First-principles data

PBE+U run on monoclinic B4Fe3NdO12 [C2, #5] finished: cell volume V (40 atoms) = 418.0 Å³
DFT-PBEsol run on tetragonal ordered Hf0.25Zr0.25Ti0.5N [I4/mmm, #139] finished: volume of the conventional unit cell (16 atoms) = 169.3 Å³
DFT-PBEsol run on rhombohedral ordered ZnS0.5Se0.5 [R3m, #160] finished: volume of the unit cell (hexagonal axes, 12 atoms) = 248.3 Å³, volume per atom = 20.69 Å³
r2SCAN+rVV10 run on Ac2O2Te [I4/mmm] finished: conventional cell volume = 243.3 Å³, number of formula units Z = 2, volume per atom = 24.33 Å³
r2SCAN50 run on orthorhombic AlAs3In4Sb2 [Imm2, #44] finished: unit cell volume = 574.5 Å³, number of formula units Z = 2
DFT-r2SCAN run on rhombohedral Ge3N8Sn3 [R-3m, #166] finished: volume of the unit cell (hexagonal axes) = 483.9 Å³, number of formula units Z = 3
DFT (LDA) run on cubic lanthanum hexaboride [Pm-3m, #221] finished: cell volume (7 atoms) = 69.06 Å³, volume per atom = 9.866 Å³
DFT-PBEsol run on tetragonal AuCuSc [P4/mmm, #123] finished: unit-cell volume = 97.37 Å³, number of formula units Z = 2, volume per atom = 16.23 Å³